DFT (r2SCAN) predicts that B2CN (P-4m2) has an average volume per atom of 6.3 A^3/atom.

DFT (r2SCAN) predicts that BaPdS2 (Cmcm) has an average volume per atom of 25.9 A^3/atom.